Calculated properties

CuAgHgSiS₄ (I4̄, #82) | PET-OMAD-S (machine-learned potential) | cell volume V: 322.0 Å³ | number of atoms in the cell: 16 | volume per atom: 20.12 Å³
La₂ZrNbGe₂ (Immm, #71) | r2SCAN | conventional cell volume: 294.8 Å³ | number of atoms in the cell: 12
cubic antiperovskite Ba₃NBi | PBE+D4 | unit cell volume (Z = 1): 174.2 Å³
LiAlO₂ (I4̄2d, #122) | r2SCAN | unit-cell volume: 161.0 Å³ | number of atoms in the cell: 16
Y₃Ag₂Zn₂ (C2/m, #12) | r2SCAN | unit cell volume: 311.8 Å³ | number of atoms in the cell: 14
Ta₂VSi₂ (P4/mbm, #127) | LDA | conventional cell volume (10 atoms): 143.4 Å³ | volume per atom: 14.34 Å³
Zn4SnSe5 (I4/mmm) | MACE-MPA-0 (machine-learned potential) | cell volume V: 421.0 Å³ | number of formula units Z: 2
RhPt₂Sn (P4/mmm, #123) | PET-OMat-S (machine-learned potential) | unit cell volume (4 atoms): 65.02 Å³
Ba₂Bi₂O₂S₃ (C2/m, #12) | PBEsol | unit cell volume (Z = 2): 431.7 Å³
BeZn₂Te₃ (P3m1, #156) | PBEsol | unit cell volume: 155.6 Å³ | number of formula units Z: 1
CdTl4Sb4S (R3m) | HSE06 | unit cell volume (hexagonal axes): 1048 Å³ | number of atoms in the cell: 30
CaCuAs (P4/nmm, #129) | rMS-RPBEl | volume of the unit cell: 119.4 Å³ | number of formula units Z: 2 | volume per atom: 19.90 Å³
Al₅Co₂MnPtCu (Pm, #6) | PET-OMat-S (machine-learned potential) | volume of the conventional unit cell (10 atoms): 128.3 Å³
Fe7Co2 (P-3m1) | EAM (force field) | unit cell volume (Z = 1): 104.1 Å³
Hf₂Mn₅AlB₂ (P4/mbm, #127) | r2SCAN | unit-cell volume (Z = 2): 250.0 Å³
La₂PbSnS₆ (P2₁/c, #14) | PBEsol | conventional cell volume: 489.1 Å³ | number of atoms in the cell: 20
ThAuIn (F4̄3m, #216) | r2SCAN | unit cell volume: 327.7 Å³ | number of formula units Z: 4
W₂Cr₃Fe (Amm2, #38) | MACE-MPA-0 (machine-learned potential) | cell volume V: 158.6 Å³ | number of atoms in the cell: 12
BaBi₂ (Cmcm, #63) | BLYP | unit cell volume: 499.8 Å³ | number of atoms in the cell: 12
C14 ZrAl₂ (P6₃/mmc, #194) | LAK | unit cell volume: 214.9 Å³ | number of atoms in the cell: 12 | volume per atom: 17.91 Å³
HfZrSi₂O₈ (I4̄m2, #119) | PBE | unit-cell volume: 267.1 Å³ | number of atoms in the cell: 24
SnCdSeTe (Pmc2₁, #26) | rVV10 | volume of the conventional unit cell (Z = 2): 238.2 Å³ | volume per atom: 29.77 Å³
MgCu₂SnTe₄ (Amm2, #38) | SevenNet-l3i5 (machine-learned potential) | unit cell volume (Z = 2): 497.8 Å³
CePtPO (P4/nmm, #129) | PBEsol | unit cell volume (8 atoms): 126.3 Å³ | volume per atom: 15.79 Å³
NaTi₅O₄ (R3m, #160) | r2SCAN+rVV10 | cell volume (hexagonal axes, 30 atoms): 342.3 Å³ | volume per atom: 11.41 Å³
CeMgCu2 (P63/mmc) | r2SCAN | conventional cell volume (Z = 2): 157.9 Å³
CO₂ (Pbcn, #60) | r2SCAN+D3(BJ) | volume of the conventional unit cell (12 atoms): 171.2 Å³
CsPbI3 (Pm-3m) | PBEsol | cell volume V: 242.9 Å³ | number of atoms in the cell: 5
Be₆SiO₈ (I4̄2m, #121) | r2SCAN | volume of the unit cell (30 atoms): 226.5 Å³
Ru₂CuAl (Pmmm, #47) | PBEsol | conventional cell volume (4 atoms): 51.38 Å³
Ta₂Si (I4/mcm, #140) | PBE | cell volume V: 195.0 Å³ | number of formula units Z: 4 | volume per atom: 16.25 Å³
TlBa2Ta3O10 (P4/mmm) | r2SCAN+rVV10 | cell volume V: 241.1 Å³ | number of formula units Z: 1 | volume per atom: 15.07 Å³